Calculated properties

In the lab, Ge (Fd-3m) shows a surface energy of 1.06 J/m² ({111} implied).
Q: What does DFT (r2SCAN) give for the (10-12) 4H-Ge surface (remark: may be polar)?
A: The surface formation energy is 1.18 J/m^2.